DFT-r2SCAN run on orthorhombic NaCsGeF6 (Pbcm, No. 57) finished: principal component of the electric field gradient at the cesium site = 2.28 ×10²¹ V/m², Cs-site field-gradient asymmetry parameter = 0.96, magnitude of C_Q(Cs) = 0.189 MHz, highest pure quadrupole resonance frequency of cesium = 0.036 MHz, principal component of the electric field gradient at the sodium site = 0.32 ×10²¹ V/m², Na-site field-gradient asymmetry parameter = 0.94
r2SCAN+rVV10 run on triclinic C20H24Cl6Sn2 (P-1, No. 2) finished: principal component of the electric field gradient at the tin site = -24.0 ×10²¹ V/m², Sn-site field-gradient asymmetry parameter = 0.18
DFT-r2SCAN run on orthorhombic Ga2Ni2Ti (Pmmn, No. 59) finished: principal component of the electric field gradient at the titanium site = -3.84 ×10²¹ V/m², Ti-site field-gradient asymmetry parameter = 0.63, magnitude of C_Q(Ti) = 23.0 MHz, highest pure quadrupole resonance frequency of titanium = 4.72 MHz
DFT-r2SCAN run on orthorhombic AgLiSe (Pmn2_1, No. 31) finished: principal component of the electric field gradient at the lithium site = -0.046 ×10²¹ V/m², Li-site field-gradient asymmetry parameter = 0.27, magnitude of C_Q(Li) = 0.044 MHz, highest pure quadrupole resonance frequency of lithium = 0.022 MHz, principal component of the electric field gradient at the silver site = 12.8 ×10²¹ V/m², Ag-site field-gradient asymmetry parameter = 0.35
DFT-r2SCAN run on Be3Al2Si6O18 (P6/mcc) finished: principal component of the electric field gradient at the beryllium site = 0.37 ×10²¹ V/m², Be-site field-gradient asymmetry parameter = 0.01, magnitude of C_Q(Be) = 0.474 MHz, highest pure quadrupole resonance frequency of beryllium = 0.237 MHz, principal component of the electric field gradient at the aluminum site = 0.74 ×10²¹ V/m², Al-site field-gradient asymmetry parameter = 0.00
DFT-r2SCAN run on Fe2RuIr6 (P-1) finished: principal component of the electric field gradient at the iron site = 0.30 ×10²¹ V/m², Fe-site field-gradient asymmetry parameter = 0.54, principal component of the electric field gradient at the ruthenium site = 3.67 ×10²¹ V/m², magnitude of C_Q(Ru) = 40.8 MHz, highest pure quadrupole resonance frequency of ruthenium = 10.8 MHz
DFT-r2SCAN run on orthorhombic Sn2BaO3 (Pnna, No. 52) finished: principal component of the electric field gradient at the barium site = 18.8 ×10²¹ V/m², Ba-site field-gradient asymmetry parameter = 0.93, magnitude of C_Q(Ba) = 108 MHz, highest pure quadrupole resonance frequency of barium = 61.0 MHz, principal component of the electric field gradient at the tin site = -25.5 ×10²¹ V/m², Sn-site field-gradient asymmetry parameter = 0.40
r2SCAN+rVV10 run on tetragonal Ca2Rb2CsCl7 (I4/mmm, No. 139) finished: principal component of the electric field gradient at the cesium site = 1.18 ×10²¹ V/m², Cs-site field-gradient asymmetry parameter = 0.00, magnitude of C_Q(Cs) = 0.098 MHz, highest pure quadrupole resonance frequency of cesium = 0.021 MHz, principal component of the electric field gradient at the rubidium site = -2.52 ×10²¹ V/m², Rb-site field-gradient asymmetry parameter = 0.00
DFT-r2SCAN run on hexagonal Au2Ni3Sr (P6/mmm, No. 191) finished: principal component of the electric field gradient at the strontium site = 6.78 ×10²¹ V/m², Sr-site field-gradient asymmetry parameter = 0.00, magnitude of C_Q(Sr) = 50.0 MHz, highest pure quadrupole resonance frequency of strontium = 8.34 MHz
DFT-r2SCAN run on tetragonal Zn7PtSr2 (P-4m2, No. 115) finished: principal component of the electric field gradient at the strontium site = 0.32 ×10²¹ V/m², Sr-site field-gradient asymmetry parameter = 0.93, magnitude of C_Q(Sr) = 2.33 MHz, highest pure quadrupole resonance frequency of strontium = 0.360 MHz
DFT-r2SCAN run on tetragonal CuPd2Ni (P4/mmm, No. 123) finished: principal component of the electric field gradient at the nickel site = 5.69 ×10²¹ V/m², Ni-site field-gradient asymmetry parameter = 0.00, magnitude of C_Q(Ni) = 22.3 MHz, highest pure quadrupole resonance frequency of nickel = 11.1 MHz, principal component of the electric field gradient at the palladium site = 1.98 ×10²¹ V/m², Pd-site field-gradient asymmetry parameter = 0.00
DFT-r2SCAN run on cubic AuAg4Sr (F-43m, No. 216) finished: principal component of the electric field gradient at the strontium site = 0.00 ×10²¹ V/m², principal component of the electric field gradient at the silver site = -11.5 ×10²¹ V/m², Ag-site field-gradient asymmetry parameter = 0.00, principal component of the electric field gradient at the gold site = 0.00 ×10²¹ V/m²